Compound; Space group; System; Theory; Remark; Result
amorphous In51Sn33Hf16 oxide; -; -; r2SCAN with HSE06's shift; a learned potential made the glass; refractive index at 633 nm 2.072
ordered Mg0.5Hg0.5O; R-3m; -; SCAN+rVV10; -; hole mass (harmonic mean over directions) 1.325 m_e
BaCaMgP2; Cmc21; -; r2SCAN with spin–orbit coupling; -; "valence spin splitting 0.00 meV; valence spin splitting coefficient α 0.09 eV Å; conduction spin splitting 0.00 meV"
Ti2PdBi; P-3m1; -; r2SCAN+rVV10; -; net moment 0.00 μB/atom
Sn(BF4)I; C2/m; -; r2SCAN+rVV10; -; "energy above hull 31 meV/atom; cohesive energy 4.48 eV/atom; density 3.97 g/cm³; formation energy with spin-orbit coupling -2.363 eV/atom"
Ni2RhGe; P4/mmm; -; DFT (r2SCAN); -; "plasma frequency 3.06 eV; rms Fermi velocity 2.91 ×10⁵ m/s; resistivity times mean free path 16.4 ×10⁻¹⁶ Ω m²; lowest plasma frequency 2.76 eV; highest plasma frequency 3.20 eV; resistivity times mean free path along best axis 15.5 ×10⁻¹⁶ Ω m²"
ScBN2; P21/m; -; DFT-LDA; -; calculated band gap 0.00 eV
TiPtAuLi; I-4m2; at the lattice parameters of TiPtAuCu; DFT (r2SCAN); -; "Drude plasma energy (mean over directions) 2.286 eV; Drude plasma energy (in the basal plane) 2.593 eV; Drude plasma energy (along c) 1.493 eV; resistivity times mean free path, ρλ (mean over directions) 40.12 10⁻¹⁶ Ω m²; resistivity times mean free path, ρλ (in the basal plane) 33.25 10⁻¹⁶ Ω m²; resistivity times mean free path, ρλ (along c) 68.38 10⁻¹⁶ Ω m²"